DFT results

monoclinic CaZr(PO4)2 [#12] by DFT (r2SCAN) -> field gradient Vzz (Ca) -4.13 ×10²¹ V/m², field gradient's asymmetry (Ca) 0.74, quadrupole coupling size (Ca) 4.07 MHz, highest NQR line (Ca) 0.821 MHz, field gradient Vzz (Zr) -9.39 ×10²¹ V/m², field gradient's asymmetry (Zr) 0.40